DFT (r2SCAN) predicts that a-Hf0.7Nd0.3O1.35N0.34 deposited on 4H-SiC (remark: a learned potential made the glass) has a gate insulator density ρ_ins of 8.459 g/cm³ and a high-frequency dielectric constant of the insulator of 4.616.

DFT (r2SCAN) gives amorphous Hf0.7Si0.3O2 on Ge (remark: a learned potential made the glass; this method failed its lab check) a gate insulator density ρ_ins of 6.655 g/cm³ and a high-frequency dielectric constant of the insulator of 3.374.

DFT (r2SCAN) gives a-Sr0.6Hf0.4O1.4 deposited on 4H-SiC (remark: a learned potential made the glass) a gate insulator density ρ_ins of 6.041 g/cm³ and a high-frequency dielectric constant of the insulator of 3.359.

DFT (r2SCAN) predicts that a-Al0.6Mg0.4O1.3 deposited on 1L WS2 (remark: a learned potential made the glass; this method failed its lab check) has a gate insulator density ρ_ins of 2.862 g/cm³ and a high-frequency dielectric constant of the insulator of 2.675.